- Sc3HfZn2 in P4/mmm: r2SCAN L* 74, CIE 1976 a* coordinate 0.00, CIE 1976 b* coordinate 2, chroma (C*_ab) 2
- Ba2InGa7 in P-4m2: r2SCAN L* 81, CIE 1976 a* coordinate 1, CIE 1976 b* coordinate -4, chroma (C*_ab) 5
- Ca3LaIn4 in P4/mmm: r2SCAN L* 83, CIE 1976 a* coordinate 1, CIE 1976 b* coordinate 3, chroma (C*_ab) 4
- SeBr2Cl3F6 in C2/m, No. 12: r2SCAN+rVV10 L* 60, CIE 1976 a* coordinate 5, CIE 1976 b* coordinate 3, chroma (C*_ab) 5